DFT results

compound; space group; method; remark; result
TaRh2Ga intermetallic; P4/mmm; PBEsol+DMFT; -; Sommerfeld coefficient γ 4.452 mJ/(mol K²)
Sr4IrBi; C2/c; DFT-r2SCAN; -; "E_above_hull 82 meV/atom; cohesive energy of the solid 3.30 eV atom⁻¹; density of states at the Fermi energy 0.40 per eV per atom; unenhanced Sommerfeld coefficient γ 5.64 mJ/(mol K²); crystallographic density D_x 5.69 g/cc; ΔE_f with SOC -0.514 eV atom⁻¹"
CoRhSi (cobalt rhodium silicide); P4/nmm; DFT-r2SCAN; -; "E_above_hull 60 meV/atom; cohesive energy of the solid 5.47 eV atom⁻¹; density of states at the Fermi energy 0.38 per eV per atom; unenhanced Sommerfeld coefficient γ 2.73 mJ/(mol K²); crystallographic density D_x 8.55 g/cc"
Ba3CaTe2O9; P-3m1; DFT-r2SCAN; -; "E_above_hull 96 meV/atom; cohesive energy of the solid 4.91 eV atom⁻¹; density of states at the Fermi energy 0.01 per eV per atom; unenhanced Sommerfeld coefficient γ 0.3 mJ/(mol K²); crystallographic density D_x 6.14 g/cc; ΔE_f with SOC -2.347 eV atom⁻¹"
TiCoAs; Pnma; DFT-r2SCAN; -; "E_above_hull 95 meV/atom; cohesive energy of the solid 4.86 eV atom⁻¹; density of states at the Fermi energy 0.19 per eV per atom; unenhanced Sommerfeld coefficient γ 1.32 mJ/(mol K²); crystallographic density D_x 7.57 g/cc"
Ca6Au5Sn intermetallic; Immm; DFT-r2SCAN; -; "E_above_hull 43 meV/atom; cohesive energy of the solid 3.53 eV atom⁻¹; density of states at the Fermi energy 0.50 per eV per atom; unenhanced Sommerfeld coefficient γ 14.2 mJ/(mol K²); crystallographic density D_x 7.66 g/cc; ΔE_f with SOC -0.796 eV atom⁻¹"
YTi2Pt9 intermetallic; P4/mmm; DFT-r2SCAN; -; "E_above_hull 0.0 meV/atom; cohesive energy of the solid 6.36 eV atom⁻¹; density of states at the Fermi energy 0.32 per eV per atom; unenhanced Sommerfeld coefficient γ 9.1 mJ/(mol K²); crystallographic density D_x 17.04 g/cc; ΔE_f with SOC -0.951 eV atom⁻¹"
Hf3TaN (hafnium tantalum nitride); Pm-3m; DFT-r2SCAN; -; "lowest zone-center optical phonon frequency (negative if imaginary) 120.0 cm-1; linear CTE α_avg (300 K) 5.579 ×10⁻⁶ K⁻¹; heat-capacity-weighted average of the mode Grüneisen parameters at 300 K 1.401; C_p at 300 K 113.65 J/(mol K); third-law entropy at 298.15 K 167.70 J/(mol K)"
amorphous Nb0.66Ti0.21Ta0.13O2.395; -; r²SCAN+rVV10; a learned potential made the glass; "vibrational entropy S_vib at 300 K 2.32 k_B per atom; vibrational zero-point energy 72.0 meV/atom"
ScPdPtCu; I-4m2; DFT-r2SCAN; -; "E_above_hull 33 meV/atom; cohesive energy of the solid 5.24 eV atom⁻¹; density of states at the Fermi energy 0.28 per eV per atom; unenhanced Sommerfeld coefficient γ 2.64 mJ/(mol K²); crystallographic density D_x 11.19 g/cc; ΔE_f with SOC -0.798 eV atom⁻¹"
FePtCu2 intermetallic; I-4m2; DFT-r2SCAN; -; "E_above_hull 49 meV/atom; cohesive energy of the solid 4.66 eV atom⁻¹; density of states at the Fermi energy 0.50 per eV per atom; unenhanced Sommerfeld coefficient γ 4.68 mJ/(mol K²); crystallographic density D_x 12.27 g/cc; ΔE_f with SOC -0.120 eV atom⁻¹"
Ni9SnSb2 (nickel tin antimonide); P4/mmm; DFT-r2SCAN; -; "E_above_hull 22 meV/atom; cohesive energy of the solid 4.29 eV atom⁻¹; density of states at the Fermi energy 0.65 per eV per atom; unenhanced Sommerfeld coefficient γ 18.2 mJ/(mol K²); crystallographic density D_x 9.81 g/cc; ΔE_f with SOC -0.105 eV atom⁻¹"